Calculated properties

* trigonal HgAsP [P3m1]: PET-MAD-S 1.6 (machine-learned potential) cell volume 74.75 Å³, number of formula units Z 1
* SnSiO4 [C2221]: DFT (PBEsol) cell volume 392.0 Å³, number of formula units Z 4
* Sc2Ga2SnO8 [C2/m]: DFT (r2SCAN) cell volume (Z = 2) 304.5 Å³
* trigonal Ga2HfBr6 [P-31m]: r²SCAN+rVV10 cell volume (Z = 1) 293.7 Å³
* orthorhombic Y3PtC [Cmcm]: DFT (PBEsol) cell volume (Z = 4) 417.8 Å³, volume per atom 20.89 Å³
* rhombohedral Y6H8Se5 [R3m]: r²SCAN+rVV10 cell volume (hexagonal axes) 889.8 Å³, number of formula units Z 3
* monoclinic BiInO3 [Cm]: DFT (r2SCAN) cell volume 161.8 Å³, number of formula units Z 2
* orthorhombic CoNiSi2 [Pmn21]: DFT (r2SCAN) cell volume 93.39 Å³, number of formula units Z 2
* BiCoO3 [Pnma]: DFT (r2SCAN) cell volume (20 atoms) 218.0 Å³
* monoclinic CsRbK4Br6 [C2/m]: DFT-LDA cell volume 825.8 Å³, number of formula units Z 2
* rhombohedral Pt5Cu3 [R-3m]: DFT (r2SCAN) cell volume (hexagonal axes) 338.4 Å³, number of formula units Z 3
* monoclinic InSc2BN4 [Cm]: DFT (PBEsol) cell volume 197.3 Å³, number of atoms in the cell 16
* beta-Y2Si2O7 [C2/m]: MACE-MPA-0 (machine-learned potential) cell volume (Z = 2) 296.0 Å³, volume per atom 13.45 Å³
* cubic Ba2CaRuO6 [Fm-3m]: DFT (r2SCAN) cell volume (40 atoms) 580.8 Å³, volume per atom 14.52 Å³
* cubic HfO2 [Fm-3m]: DFT (r2SCAN) cell volume 129.4 Å³, number of atoms in the cell 12, volume per atom 10.79 Å³
* monoclinic HfGe2Si3N8 [C2]: DFT (PBEsol) cell volume (Z = 2) 304.6 Å³, volume per atom 10.88 Å³
* orthorhombic HfTiTe4 [Cmmm]: DFT (r2SCAN) cell volume 367.0 Å³, number of atoms in the cell 12, volume per atom 30.58 Å³
* trigonal Ge11C [P3m1]: GFN1-xTB (tight binding) cell volume (Z = 1) 268.9 Å³, volume per atom 22.41 Å³
* rhombohedral Ti2IrAl3 [R-3m]: TM cell volume (hexagonal axes, 18 atoms) 274.1 Å³, volume per atom 15.23 Å³
* tetragonal Hg5Cu [P4/mmm]: DFT (PBEsol) cell volume (6 atoms) 124.3 Å³
* β-TiPt: DFT (PBEsol) cell volume 30.92 Å³, number of atoms in the cell 2, volume per atom 15.46 Å³
* ScCoC [P42/mmc]: DFT (r2SCAN) cell volume 78.12 Å³, number of formula units Z 2
* antiperovskite Ca3SnO [Pm-3m]: hybrid DFT (HSE06) cell volume 112.5 Å³, number of atoms in the cell 5
* orthorhombic BaTiO3 [C2221]: DFT (PBE) cell volume (Z = 12) 828.3 Å³